AlGaAs<sub>2</sub> (P3m1) / DFT (LDA) / volume of the unit cell 90.34 Å³ / number of atoms in the cell 4 / volume per atom 22.59 Å³
Ti<sub>3</sub>W<sub>2</sub>O<sub>11</sub>Cl<sub>2</sub> (P2<sub>1</sub>) / r²SCAN+rVV10 / unit cell volume (36 atoms) 515.2 Å³ / volume per atom 14.31 Å³